DFT results

## Na2Bi2Se3S in Imm2
PET-MAD-S 1.6 (machine-learned potential) results
volume of the conventional unit cell (16 atoms): 410.9 Å³

## beta-Ta in P42/mnm
PET-OMat-S (machine-learned potential) results
volume of the conventional unit cell: 558.6 Å³
number of atoms in the cell: 30

## ZnLuAlSeTe3 in P1
PBEsol results
volume of the conventional unit cell (Z = 1): 218.4 Å³

## monoclinic Sn₂Pd₅Ag₃Au₂ in Cm
PBEsol results
volume of the conventional unit cell (Z = 2): 395.2 Å³

## rhombohedral AlB₄P₃As₂ in R3m
LDA results
volume of the conventional unit cell (hexagonal axes): 412.6 Å³
number of formula units Z: 3

## Fe2Pd3Pt3 in Fmmm
GAM results
remark: not the ground state
volume of the conventional unit cell: 487.1 Å³
number of atoms in the cell: 32

## trigonal Nb₂MgCa₃O₉ in P3c1
r2SCAN results
volume of the conventional unit cell: 363.6 Å³
number of formula units Z: 2

## orthorhombic Cu₃Ba₃Si₂ in Cmcm
rev-vdW-DF2 results
volume of the conventional unit cell: 843.8 Å³
number of atoms in the cell: 32
volume per atom: 26.37 Å³

## TiGe2O6 in Pmn21
r2SCAN results
volume of the conventional unit cell (18 atoms): 174.1 Å³

## MnSb2 in I4/mcm
r2SCAN results
volume of the conventional unit cell (Z = 4): 267.2 Å³

## rhombohedral WTa₃O₆ in R3
HSE06 results
volume of the conventional unit cell (hexagonal axes, 30 atoms): 335.1 Å³

## tetragonal Cu₃CS₄ in I-42m
PET-OMat-S (machine-learned potential) results
volume of the conventional unit cell (Z = 2): 249.3 Å³

## Ti4NiAg in P4/mmm
r2SCAN results
volume of the conventional unit cell: 94.71 Å³
number of atoms in the cell: 6
volume per atom: 15.79 Å³

## B1 PbS
RPBE results
volume of the conventional unit cell: 224.7 Å³
number of formula units Z: 4

## half-Heusler RhZrSb
r²SCAN+rVV10 results
volume of the conventional unit cell: 247.3 Å³
number of atoms in the cell: 12
volume per atom: 20.61 Å³

## TaMoSe4 in P-3m1
PBE+D3(BJ) results
volume of the conventional unit cell: 246.8 Å³
number of atoms in the cell: 12